First-principles data

| Crystal | Symmetry | Theory | Result |
|---|---|---|---|
| Mn₂Pt₉Ga intermetallic | P4/mmm, No. 123 | r²SCAN | magnetisation 0.60 T; spin polarisation at Fermi level 20 % |
| CsSrTiI₆ (cesium strontium titanium iodide) | P1, No. 1 | r2SCAN+U+rVV10 | magnetisation 0.031 T |